Calculated properties

LiO2 (space group Pbca)
functional: r2SCAN and HSE06
vibrational frequency with the highest IR intensity: 396 cm^-1
intensity of the strongest IR band: 223 km/mol
total infrared intensity: 638 km/mol
highest polar LO phonon frequency: 568 cm^-1

Ga2SnTe (space group I-42d)
functional: r2SCAN+rVV10 and r2SCAN
vibrational frequency with the highest IR intensity: 160 cm^-1
intensity of the strongest IR band: 118 km/mol
total infrared intensity: 448 km/mol
highest polar LO phonon frequency: 247 cm^-1

Rb2NaMnF6 (space group I4/mmm)
functional: r2SCAN+U and HSE06
vibrational frequency with the highest IR intensity: 554 cm^-1
intensity of the strongest IR band: 807 km/mol
total infrared intensity: 1901 km/mol
highest polar LO phonon frequency: 614 cm^-1